formula; symmetry; case; theory; Néel temperature by linear response [K]
BaO6SrTc2; Fm-3m; transition: Néel; r2SCAN linear response, Monte Carlo; 918